{"formula": "hexagonal CuS", "case": "neutral S vacancy (V_S), Wyckoff 4e, x = 0, y = 0, z = 0.06, sulfur-rich growth conditions", "xc": "DFT-r2SCAN", "defect formation energy (no ionic relaxation) [eV]": 2.44, "ΔM_net [μB]": 0.0}